Simulation summary

When La (space group Im-3m) is calculated with r²SCAN, the energy above hull is 102 meV/atom, the cohesive energy is 3.83 eV/atom, the states at Fermi level is 1.46 per eV per atom, the unenhanced Sommerfeld coefficient is 3.45 mJ/(mol K²) and the density is 6.03 g/cm³. Experiment gives it a density of 5.98 g/cm³ (bcc, high-temperature phase). Experiment gives La (P63/mmc) a cohesive energy of 4.38 eV per atom (standard sublimation enthalpy) and a Sommerfeld coefficient of 10 mJ/(mol K²) (low temperature).

When Ta2VC2 (space group C2/m) is calculated with r²SCAN, the energy above hull is 43 meV/atom, the cohesive energy is 7.81 eV/atom, the states at Fermi level is 0.39 per eV per atom, the unenhanced Sommerfeld coefficient is 4.60 mJ/(mol K²), the density is 12.05 g/cm³ and the formation energy with spin-orbit coupling is -0.644 eV/atom.

We ran r²SCAN on Gd4UN5 (space group I4/m) and found that its energy above hull is 6 meV/atom, its cohesive energy is 6.31 eV/atom, its states at Fermi level is 0.28 per eV per atom, its unenhanced Sommerfeld coefficient is 6.5 mJ/(mol K²), its density is 10.28 g/cm³ and its formation energy with spin-orbit coupling is -1.775 eV/atom.

We ran r²SCAN on RbPb2F7 (space group Cmmm) and found that its energy above hull is 92 meV/atom, its cohesive energy is 3.66 eV/atom, its states at Fermi level is 0.23 per eV per atom, its unenhanced Sommerfeld coefficient is 5.5 mJ/(mol K²), its density is 5.72 g/cm³ and its formation energy with spin-orbit coupling is -2.343 eV/atom.